## (0001) BaHf$_4$S$_8$ surface (R$\bar{3}$m), terminated by 4 S, with 4 Hf beneath and, on the other side, Ba-terminated, with 4 S beneath
r2SCAN+rVV10 results
average surface formation energy: 0.50 J m-2
isotropic part of the mean tensile surface stress: -0.1 N/m

## (311) half-Heusler copper manganese antimonide surface, Mn-terminated, with Sb beneath and, on the other side, Cu-terminated, with Sb beneath
r2SCAN meta-GGA results
average surface formation energy: 0.95 J m-2
isotropic part of the mean tensile surface stress: 0.2 N/m

## (101) LaPtGe surface (I4$_1$md), La-terminated, with Pt beneath and, on the other side, La-terminated, with Ge beneath
r2SCAN meta-GGA results
average surface formation energy: 1.24 J m-2
isotropic part of the mean tensile surface stress: 0.8 N/m

## (0001) CaHgPb surface (P6$_3$/mmc), Ca-terminated, with HgPb beneath and, on the other side, HgPb-terminated, with Ca beneath
r2SCAN meta-GGA results
average surface formation energy: 0.51 J m-2
isotropic part of the mean tensile surface stress: -0.3 N/m

## Ba2BiO4 (P1), (001) surface, ending in O over O, 2 Ba and 2 O and, on the other side, ending in O over O, 2 Ba and O
r2SCAN meta-GGA results
average surface formation energy: 0.60 J m-2
isotropic part of the mean tensile surface stress: 0.7 N/m

## Cd2Sn2Sb3As (C2), (110) surface, ending in Sb over Sn and Sb and, on the other side, ending in Cd over Sb
r2SCAN+rVV10 results
average surface formation energy: 0.61 J m-2
isotropic part of the mean tensile surface stress: 0.3 N/m

## LaY2TaO7 (Cmcm), (110) surface, ending in half a plane of O over 2 O and Y and, on the other side, ending in half a plane of O over 3 O
r2SCAN meta-GGA results
average surface formation energy: 1.23 J m-2
filled surface-state position with respect to the VB maximum: 0.44 eV
isotropic part of the mean tensile surface stress: 1.4 N/m

## (10$\bar{1}$3) BiTa$_7$O$_{19}$ surface (P$\bar{6}$c2), TaO-terminated, with TaO$_3$ and Ta$_2$O$_2$ beneath and, on the other side, TaO$_3$-terminated, with Ta beneath
r2SCAN meta-GGA results
average surface formation energy: 1.46 J m-2
isotropic part of the mean tensile surface stress: 0.8 N/m

## (111) Fe$_{13}$Ge$_3$ surface (Pm$\bar{3}$m), terminated by Fe (out of 4 Fe), with 3 Fe (out of 4 Fe) and FeGe$_3$ beneath and, on the other side, terminated by Fe (out of 4 Fe), with 3 Fe (out of 4 Fe) and 4 Fe beneath
r2SCAN meta-GGA results
average surface formation energy: 2.14 J m-2
isotropic part of the mean tensile surface stress: 1.1 N/m

## (101) Sr$_2$Cu$_2$ZnO$_2$S$_2$ surface (I4/mmm), ZnO-terminated, with S beneath and, on the other side, S-terminated, with Cu beneath
r2SCAN meta-GGA results
average surface formation energy: 0.83 J m-2
surface LUMO depth below the bulk conduction band minimum: 0.18 eV
isotropic part of the mean tensile surface stress: 1.2 N/m

## Zr6NiBi2 (P-62m), (11-20) surface, ending in Zr over 2 Zr and, on the other side, ending in 2 Zr over NiBi2
r2SCAN meta-GGA results
average surface formation energy: 1.42 J m-2
isotropic part of the mean tensile surface stress: 0.4 N/m